Calculated properties

- NaRbTe [F-43m]: DFT-LDA (remark: doubtful) direction-averaged hole mass m_h (harmonic mean) 9.250 m0
- hexagonal RuZr3Sc3Te2 [#189]: DFT (r2SCAN) average QTAIM charge of Sc 1.31 e, average QTAIM charge of Zr 0.83 e, average QTAIM charge of Ru -2.88 e, average QTAIM charge of Te -1.78 e
- Sr2CdO3 [Imm2], +1.6% biaxial strain in the (001) plane: DSH calculated E_g 3.8 eV
- rhombohedral GaMn2B6 [#166]: r2SCAN+rVV10 net spin moment 0.8 Bohr magnetons per atom
- monoclinic ZnLi3NaTeO6 [#5]: DFT (r2SCAN) nearest-neighbour bond length d(Te–O) 1.93 Å, nearest-neighbour bond length d(Li–O) 2.06 Å, nearest-neighbour bond length d(Zn–O) 2.07 Å, nearest-neighbour bond length d(Na–O) 2.24 Å
- tetragonal Cu3AuLi2 [#123]: DFT (PBEsol) lowest Γ-point phonon frequency excluding acoustic modes (imaginary reported as negative) 94.48 1/cm
- cubic GaSm3C [#221]: DFT (r2SCAN) interband imaginary permittivity ε″ at 0.5 eV 31, interband imaginary permittivity ε″ at 0.75 eV 26, interband imaginary permittivity ε″ at 1 eV 20, interband imaginary permittivity ε″ at 1.25 eV 16, interband imaginary permittivity ε″ at 1.5 eV 16, interband imaginary permittivity ε″ at 2 eV 21
- monoclinic InFeAg2O4 [#12]: rev-vdW-DF2+U net spin moment 0.0 Bohr magnetons per atom
- tetragonal AuPdCaGe2 [#119]: DFT (r2SCAN) single-crystal elastic constant C11 141 GPa, single-crystal elastic constant C12 46.1 GPa, single-crystal elastic constant C13 77.6 GPa, single-crystal elastic constant C33 146 GPa, single-crystal elastic constant C44 29.5 GPa, single-crystal elastic constant C66 12.7 GPa
- Sr2InSbO6 [C2/m]: DFT (r2SCAN) shear modulus 63.4 GPa, E-modulus 167 GPa, Poisson's ratio 0.32, ρ 6.30 g cm⁻³, modulus of hydrostatic compression 153 GPa, Ranganathan–Ostoja-Starzewski anisotropy index 0.51 [observed: Sr2InSbO6 (cubic, Fm-3m): density = 6.34 g/cm³]
- SrSe2 [Pnma]: r2SCAN+rVV10 K_0 52 GPa
- monoclinic NbScMg2N4 [#10]: DFT (r2SCAN) conduction-band density-of-states effective mass 0.41 m0, effective density of states in the conduction band at 300 K 6.5e+18 per cm³, E_CB2 − E_CB1 1.87 eV, effective hole mass 0.63 m0, density of states effective mass of holes 0.92 m0, effective density of states in the valence band at 300 K 2.2e+19 per cm³